orthorhombic BaCu2Si (barium copper silicide) (Pmmn) was studied in r2SCAN, where its energy above the hull (EAH) equals 6 meV/atom, its energy of cohesion equals 3.91 eV per atom, its DOS at the Fermi level equals 0.28 per eV per atom, its bare linear specific-heat coefficient γb equals 2.64 mJ/(mol K²) and its mass density equals 5.75 g/cm^3.

tetragonal Mg2RuAl intermetallic (P4mm) was studied in r2SCAN, where its energy above the hull (EAH) equals 87 meV/atom, its energy of cohesion equals 3.60 eV per atom, its DOS at the Fermi level equals 0.32 per eV per atom, its bare linear specific-heat coefficient γb equals 3.04 mJ/(mol K²) and its mass density equals 4.29 g/cm^3.

hexagonal Zr6GaP2 (zirconium gallium phosphide) (P-62m) was studied in r2SCAN, where its energy above the hull (EAH) equals 48 meV/atom, its energy of cohesion equals 5.81 eV per atom, its DOS at the Fermi level equals 0.25 per eV per atom, its bare linear specific-heat coefficient γb equals 5.40 mJ/(mol K²) and its mass density equals 6.47 g/cm^3.

Within r2SCAN, monoclinic Hf2ZrPd2Cu2As4 (Pm) is found to have an energy above the hull (EAH) of 73 meV/atom, an energy of cohesion of 4.88 eV per atom, a DOS at the Fermi level of 0.37 per eV per atom, a bare linear specific-heat coefficient γb of 9.5 mJ/(mol K²), a mass density of 9.37 g/cm^3 and an E_form (SOC) of -0.706 eV per atom.

cubic Ti3NbN4 (titanium niobium nitride) (Pm-3m) was studied in r2SCAN, where its energy above the hull (EAH) equals 61 meV/atom, its energy of cohesion equals 6.69 eV per atom, its DOS at the Fermi level equals 0.43 per eV per atom, its bare linear specific-heat coefficient γb equals 8.08 mJ/(mol K²) and its mass density equals 6.17 g/cm^3.

Within r2SCAN, monoclinic Cu5FeS4 (copper iron sulfide) (Pm) is found to have an energy above the hull (EAH) of 61 meV/atom, an energy of cohesion of 3.88 eV per atom, a DOS at the Fermi level of 0.09 per eV per atom, a bare linear specific-heat coefficient γb of 2.1 mJ/(mol K²) and a mass density of 5.26 g/cm^3. In the lab, Cu5FeS4 (bornite, Pbca) shows a density of 5.1 g/cm³.

trigonal Y2MgAu3 intermetallic (P-3m1) was studied in r2SCAN, where its energy above the hull (EAH) equals 25 meV/atom, its energy of cohesion equals 4.21 eV per atom, its DOS at the Fermi level equals 0.49 per eV per atom, its bare linear specific-heat coefficient γb equals 6.90 mJ/(mol K²), its mass density equals 10.23 g/cm^3 and its E_form (SOC) equals -0.860 eV per atom.

cubic YHfRhIr intermetallic (F-43m) was studied in r2SCAN, where its energy above the hull (EAH) equals 87 meV/atom, its energy of cohesion equals 6.64 eV per atom, its DOS at the Fermi level equals 0.60 per eV per atom, its bare linear specific-heat coefficient γb equals 5.64 mJ/(mol K²), its mass density equals 12.61 g/cm^3 and its E_form (SOC) equals -0.872 eV per atom.

tetragonal Pd5GaSi (palladium gallium silicide) (P4/mmm) was studied in r2SCAN, where its energy above the hull (EAH) equals 35 meV/atom, its energy of cohesion equals 4.59 eV per atom, its DOS at the Fermi level equals 0.29 per eV per atom, its bare linear specific-heat coefficient γb equals 4.76 mJ/(mol K²) and its mass density equals 10.02 g/cm^3.

Within r2SCAN, tetragonal YNiBC (P4/nmm) is found to have an energy above the hull (EAH) of 0.0 meV/atom, an energy of cohesion of 6.25 eV per atom, a DOS at the Fermi level of 0.17 per eV per atom, a bare linear specific-heat coefficient γb of 1.56 mJ/(mol K²) and a mass density of 5.88 g/cm^3.

Within r2SCAN, orthorhombic VFe4Ni3 intermetallic (Immm) is found to have an energy above the hull (EAH) of 46 meV/atom, an energy of cohesion of 4.75 eV per atom, a DOS at the Fermi level of 0.48 per eV per atom, a bare linear specific-heat coefficient γb of 9.04 mJ/(mol K²) and a mass density of 8.09 g/cm^3.

Within r2SCAN, tetragonal YHf4Zn5 intermetallic (P4/mmm) is found to have an energy above the hull (EAH) of 47 meV/atom, an energy of cohesion of 3.94 eV per atom, a DOS at the Fermi level of 0.37 per eV per atom, a bare linear specific-heat coefficient γb of 8.7 mJ/(mol K²), a mass density of 10.15 g/cm^3 and an E_form (SOC) of -0.249 eV per atom.

monoclinic Ba3SrAu3 intermetallic (P2_1/m) was studied in r2SCAN, where its energy above the hull (EAH) equals 44 meV/atom, its energy of cohesion equals 3.26 eV per atom, its DOS at the Fermi level equals 0.65 per eV per atom, its bare linear specific-heat coefficient γb equals 10.78 mJ/(mol K²), its mass density equals 6.37 g/cm^3 and its E_form (SOC) equals -0.655 eV per atom.

Within r2SCAN+rVV10, rhombohedral La8SiAs3Te4 (R-3m) is found to have an energy above the hull (EAH) of 0.0 meV/atom, an energy of cohesion of 5.40 eV per atom, a DOS at the Fermi level of 0.42 per eV per atom, a bare linear specific-heat coefficient γb of 15.7 mJ/(mol K²), a mass density of 6.14 g/cm^3 and an E_form (SOC) of -1.781 eV per atom.

monoclinic Pt3ZnSi5 (platinum zinc silicide) (C2/c) was studied in r2SCAN, where its energy above the hull (EAH) equals 0.0 meV/atom, its energy of cohesion equals 5.16 eV per atom, its DOS at the Fermi level equals 0.23 per eV per atom, its bare linear specific-heat coefficient γb equals 4.77 mJ/(mol K²), its mass density equals 9.15 g/cm^3 and its E_form (SOC) equals -0.507 eV per atom.

Within r2SCAN, YAl5 (P6322) is found to have an energy above the hull (EAH) of 41 meV/atom, an energy of cohesion of 3.95 eV per atom, a DOS at the Fermi level of 0.37 per eV per atom, a bare linear specific-heat coefficient γb of 5.28 mJ/(mol K²) and a mass density of 3.37 g/cm^3.

Within r2SCAN+rVV10, Rb3Pb2CuCl9 (P-3m1) is found to have an energy above the hull (EAH) of 69 meV/atom, an energy of cohesion of 3.27 eV per atom, a DOS at the Fermi level of 0.13 per eV per atom, a bare linear specific-heat coefficient γb of 4.5 mJ/(mol K²), a mass density of 3.91 g/cm^3 and an E_form (SOC) of -1.589 eV per atom.

monoclinic Sc6AsP5 (C2/m) was studied in r2SCAN, where its energy above the hull (EAH) equals 3 meV/atom, its energy of cohesion equals 5.34 eV per atom, its DOS at the Fermi level equals 0.11 per eV per atom, its bare linear specific-heat coefficient γb equals 3.0 mJ/(mol K²) and its mass density equals 3.62 g/cm^3.

Within r2SCAN, rhombohedral Y2Co3Al intermetallic (R-3m) is found to have an energy above the hull (EAH) of 48 meV/atom, an energy of cohesion of 4.55 eV per atom, a DOS at the Fermi level of 0.66 per eV per atom, a bare linear specific-heat coefficient γb of 9.42 mJ/(mol K²) and a mass density of 6.28 g/cm^3.

monoclinic Y6SiTe3Se2 (C2/m) was studied in r2SCAN+rVV10, where its energy above the hull (EAH) equals 0.0 meV/atom, its energy of cohesion equals 5.35 eV per atom, its DOS at the Fermi level equals 0.39 per eV per atom, its bare linear specific-heat coefficient γb equals 10.9 mJ/(mol K²), its mass density equals 5.74 g/cm^3 and its E_form (SOC) equals -1.698 eV per atom.

tetragonal La2CrPd3As4 (lanthanum chromium palladium arsenide) (P-4m2) was studied in r2SCAN, where its energy above the hull (EAH) equals 56 meV/atom, its energy of cohesion equals 4.46 eV per atom, its DOS at the Fermi level equals 0.35 per eV per atom, its bare linear specific-heat coefficient γb equals 8.1 mJ/(mol K²) and its mass density equals 7.93 g/cm^3.

Within r2SCAN, NiAs-type NiTe (P6_3/mmc) is found to have an energy above the hull (EAH) of 46 meV/atom, an energy of cohesion of 3.61 eV per atom, a DOS at the Fermi level of 0.62 per eV per atom, a bare linear specific-heat coefficient γb of 2.94 mJ/(mol K²), a mass density of 8.36 g/cm^3 and an E_form (SOC) of -0.142 eV per atom. As measured, NiTe (P63/mmc) has a cohesive energy of 660 kJ/mol (heats of formation), a density of 8.08 g/cm³ (NiAs type, powder, pycnometry) and a formation enthalpy of -37.6 kJ/mol, or -0.195 eV/atom (NiAs type, 298 K).

triclinic LiPu4F10 (lithium plutonium fluoride) (P-1) was studied in r2SCAN, where its energy above the hull (EAH) equals 98 meV/atom, its energy of cohesion equals 5.24 eV per atom, its DOS at the Fermi level equals 0.72 per eV per atom, its bare linear specific-heat coefficient γb equals 25.5 mJ/(mol K²), its mass density equals 8.51 g/cm^3 and its E_form (SOC) equals -3.607 eV per atom.

Within r2SCAN, triclinic Nb7Te6 (niobium telluride) (P-1) is found to have an energy above the hull (EAH) of 1 meV/atom, an energy of cohesion of 4.99 eV per atom, a DOS at the Fermi level of 0.44 per eV per atom, a bare linear specific-heat coefficient γb of 13.4 mJ/(mol K²), a mass density of 7.59 g/cm^3 and an E_form (SOC) of -0.470 eV per atom.

Within r2SCAN, rhombohedral Co2Sn3 intermetallic (R-3c) is found to have an energy above the hull (EAH) of 152 meV/atom, an energy of cohesion of 3.69 eV per atom, a DOS at the Fermi level of 0.40 per eV per atom, a bare linear specific-heat coefficient γb of 4.70 mJ/(mol K²), a mass density of 8.12 g/cm^3 and an E_form (SOC) of 0.153 eV per atom.

monoclinic MgRuZn3 intermetallic (P2/m) was studied in r2SCAN, where its energy above the hull (EAH) equals 117 meV/atom, its energy of cohesion equals 2.58 eV per atom, its DOS at the Fermi level equals 0.41 per eV per atom, its bare linear specific-heat coefficient γb equals 4.85 mJ/(mol K²) and its mass density equals 7.35 g/cm^3.

rhombohedral Ca2IrAl intermetallic (R3m) was studied in r2SCAN+rVV10, where its energy above the hull (EAH) equals 55 meV/atom, its energy of cohesion equals 4.42 eV per atom, its DOS at the Fermi level equals 0.59 per eV per atom, its bare linear specific-heat coefficient γb equals 5.60 mJ/(mol K²), its mass density equals 4.38 g/cm^3 and its E_form (SOC) equals -0.465 eV per atom.

monoclinic La6NiOs2Br3 (lanthanum nickel osmium bromide) (C2/m) was studied in r2SCAN+rVV10, where its energy above the hull (EAH) equals 0.0 meV/atom, its energy of cohesion equals 5.31 eV per atom, its DOS at the Fermi level equals 0.37 per eV per atom, its bare linear specific-heat coefficient γb equals 10.4 mJ/(mol K²), its mass density equals 7.25 g/cm^3 and its E_form (SOC) equals -0.960 eV per atom.

Within r2SCAN, La2PdAu3Ga4 (P-4m2) is found to have an energy above the hull (EAH) of 1 meV/atom, an energy of cohesion of 4.15 eV per atom, a DOS at the Fermi level of 0.49 per eV per atom, a bare linear specific-heat coefficient γb of 11.5 mJ/(mol K²), a mass density of 10.15 g/cm^3 and an E_form (SOC) of -0.813 eV per atom.

Within r2SCAN, tetragonal Sc5Ni2Sb (scandium nickel antimonide) (I4/mcm) is found to have an energy above the hull (EAH) of 15 meV/atom, an energy of cohesion of 4.57 eV per atom, a DOS at the Fermi level of 0.82 per eV per atom, a bare linear specific-heat coefficient γb of 15.36 mJ/(mol K²), a mass density of 4.86 g/cm^3 and an E_form (SOC) of -0.567 eV per atom.

Y6SnP2S3 (C2/m) was studied in r2SCAN, where its energy above the hull (EAH) equals 51 meV/atom, its energy of cohesion equals 5.54 eV per atom, its DOS at the Fermi level equals 0.29 per eV per atom, its bare linear specific-heat coefficient γb equals 8.4 mJ/(mol K²), its mass density equals 4.81 g/cm^3 and its E_form (SOC) equals -1.908 eV per atom.

Within r2SCAN, orthorhombic Pd3Cu2Si (palladium copper silicide) (Cmmm) is found to have an energy above the hull (EAH) of 58 meV/atom, an energy of cohesion of 4.48 eV per atom, a DOS at the Fermi level of 0.31 per eV per atom, a bare linear specific-heat coefficient γb of 4.38 mJ/(mol K²) and a mass density of 9.90 g/cm^3.